Computed values

compound, symmetry, functional, powder-averaged static d [pm/V], largest static d for like polarisations [pm/V]
tetragonal MgHgTe2, "I-42d, No. 122", "r²SCAN, static, by perturbation theory", 78.12, 106.73